{"compound": "hexagonal CsIr₂In₉", "space_group": "P6/mmm", "method": "r2SCAN+rVV10", "unit cell volume (Z = 1) [Å³]": 299.0, "volume per atom [Å³]": 24.92}
{"compound": "rhombohedral AuBiNCl", "space_group": "R3m", "method": "rev-vdW-DF2", "volume of the unit cell (hexagonal axes) [Å³]": 237.6, "number of atoms in the cell": 12, "volume per atom [Å³]": 19.80}
{"compound": "monoclinic ScInAl₂O₆", "space_group": "Cm", "method": "MACE-MPA-0+D3(BJ) (machine-learned potential)", "unit cell volume (Z = 2) [Å³]": 232.9, "volume per atom [Å³]": 11.65}
{"compound": "rhombohedral Ca₃WO₆", "space_group": "R-3", "method": "DFT (r2SCAN)", "unit cell volume (hexagonal axes, Z = 6) [Å³]": 832.2}
{"compound": "tetragonal Sr₆Ge", "space_group": "P4/nmm", "method": "DFT (r2SCAN)", "cell volume (70 atoms) [Å³]": 3501}
{"compound": "hexagonal KPbLuF₆", "space_group": "P-6", "method": "DFT-PBE", "unit cell volume (9 atoms) [Å³]": 131.3, "volume per atom [Å³]": 14.59}
{"compound": "rhombohedral CdSnO₃", "method": "HSEsol+SOC", "cell volume V (hexagonal axes) [Å³]": 378.9, "number of atoms in the cell": 30, "volume per atom [Å³]": 12.63}
{"compound": "triclinic CuCdF₅", "space_group": "P-1", "method": "DFT (r2SCAN)", "volume of the unit cell (14 atoms) [Å³]": 183.5}